| Compound | Space group | Method | Remark | Result |
|---|---|---|---|---|
| hexagonal RbYO<sub>2</sub> | P6<sub>3</sub>/mmc | DFT-r2SCAN | - | total magnetic moment 0.00 μB per formula unit |
| trigonal Mg<sub>2</sub>SnSb<sub>2</sub> | P-3m1 | r2SCAN+rVV10 | - | net magnetisation per formula unit 0.00 Bohr magnetons |
| tetragonal VMn<sub>2</sub>Al | I4/mmm | DFT-PBEsol | doubtful; another spin order may be lower | total magnetic moment 1.98 μB per formula unit |
| cubic perovskite CsCdBr<sub>3</sub> | - | DFT-r2SCAN | - | magnetic moment per formula unit 0.00 μB |